Calculated properties

## tetragonal Sc-Ir-Al compound ScIrAl₅ in No. 123
r2SCAN results
imaginary part of the interband dielectric function at 3 eV: 13
imaginary part of the interband dielectric function at 5 eV: 9.4

## tetragonal CaCu₂As₂ (calcium copper arsenide) in No. 139
r2SCAN results
imaginary part of the interband dielectric function at 3 eV: 12
imaginary part of the interband dielectric function at 5 eV: 7.9